Simulation summary

Crystal  Space group  Theory  Result
Li3TaO4  Pm  PBEsol  cell volume V 95.15 Å³; number of atoms in the cell 8; volume per atom 11.89 Å³
Ga3In2P4Sb  R3m  r2SCAN  unit cell volume (hexagonal axes) 723.6 Å³; number of formula units Z 3
Pd5Rh4  I4/mmm  PBEsol  cell volume (Z = 2) 253.1 Å³
GaGe2Sb  I-42d  r2SCAN  unit-cell volume 416.4 Å³; number of formula units Z 4; volume per atom 26.03 Å³
Mo2Ru3  I4/mmm  MACE-MPA-0 (machine-learned potential)  unit cell volume 150.5 Å³; number of formula units Z 2
ZnK4As2  R-3m  r2SCAN+rVV10  cell volume V (hexagonal axes, Z = 3) 748.6 Å³
Ga3P2Sb  I-4m2  r2SCAN  volume of the conventional unit cell (Z = 2) 274.4 Å³
tetragonal SrHfO3  I4/mcm  SevenNet-0 (machine-learned potential)  volume of the conventional unit cell (20 atoms) 278.5 Å³
Ga4V2Mg  I4/mmm  HSE06  cell volume 216.1 Å³; number of atoms in the cell 14
In3AlSe6  Cm  r2SCAN+D4  unit cell volume 522.0 Å³; number of formula units Z 2
V4W2ZrHfGe4  I4mm  PBEsol  unit cell volume 363.0 Å³; number of formula units Z 2
Co2YGeC  Cmcm  r2SCAN  unit cell volume (Z = 4) 269.8 Å³
NiZrP2  Pnma  r2SCAN  cell volume 243.2 Å³; number of atoms in the cell 16
WAu2SiTe5  P-1  r2SCAN+rVV10  unit cell volume (Z = 4) 1003 Å³
ZnLiAsO4  I-4  r2SCAN  unit cell volume 179.5 Å³; number of atoms in the cell 14
WMoO6  P4mm  revTPSS  unit-cell volume 114.8 Å³; number of atoms in the cell 8
RhKO3  R-3  r2SCAN  unit cell volume (hexagonal axes) 433.2 Å³; number of atoms in the cell 30; volume per atom 14.44 Å³
α-cesium lead tribromide  -  HSEsol  unit cell volume 203.2 Å³; number of atoms in the cell 5; volume per atom 40.65 Å³
Hf4GeC2P  P-6m2  r2SCAN-L  unit-cell volume 124.1 Å³; number of formula units Z 1
Ga2AlCa  Cmcm  r2SCAN+rVV10  unit cell volume 318.1 Å³; number of formula units Z 4
ordered Zn0.75Cd0.25Cl2  R-3m  r2SCAN+D3(BJ)  cell volume (hexagonal axes) 788.5 Å³; number of atoms in the cell 36
SnGeBi2Te5  R3m  rev-vdW-DF2  unit cell volume (hexagonal axes) 892.7 Å³; number of atoms in the cell 27; volume per atom 33.06 Å³
Mo2ZnO7  P1  r2SCAN  cell volume 128.8 Å³; number of formula units Z 1
NaMnPaSe4  Imma  r2SCAN+rVV10  cell volume (Z = 4) 730.5 Å³; volume per atom 26.09 Å³
AgMo  P21/m  MACE-MPA-0 (machine-learned potential)  volume of the unit cell (Z = 2) 67.50 Å³
AlInScN3  Imm2  PET-MAD-S 1.6+D3(BJ) (machine-learned potential)  unit cell volume 127.5 Å³; number of formula units Z 2
BiGa5Mg6  Cmmm  r2SCAN  conventional cell volume (24 atoms) 478.3 Å³
melilite-type strontium magnesium disilicate  -  PBE  unit cell volume 341.8 Å³; number of atoms in the cell 24
WNbB  Cmcm  r2SCAN  unit-cell volume 154.8 Å³; number of atoms in the cell 12
Cd4Ag8GeSi3S16  I-4m2  r2SCANh  unit cell volume 1436 Å³; number of formula units Z 2
AlMo3C  Cmcm  r2SCAN  unit cell volume 270.2 Å³; number of atoms in the cell 20; volume per atom 13.51 Å³
CsICl6  R-3  PBEsol  volume of the conventional unit cell (hexagonal axes) 721.4 Å³; number of formula units Z 3; volume per atom 30.06 Å³